Calculated properties

Formula & Space group & Case & Functional & Energy relative to the unstrained cell [meV/atom] & Mean in-plane stress, positive in tension [GPa] \\
\hline
Ti4PtNiAl6 & Imm2 & +0.5% biaxial strain in the (001) plane & MACE-MPA-0 (machine-learned potential) & 0.392 & 0.816 \\